DFT results

We ran Boltzmann transport with scattering in proportion to the density of states (r2SCAN's bands fitted to HSE06's, with spin-orbit coupling) on ZnBa2Sb2 (space group Ibam) (temperature: 600, bands: hse06) and found that its Seebeck coefficient α (no doping, 600 K, 1/τ ∝ DOS) is 256 μV/K.